Computed values

Q: What does r²SCAN give for Ba2ZrSnO6 (space group Fm-3m)?
A: The unit-cell volume (40 atoms) is 578.3 Å³.

Q: What does PBEsol give for SrYSi (space group P4/nmm)?
A: The unit-cell volume is 176.3 Å³ and the number of formula units Z is 2.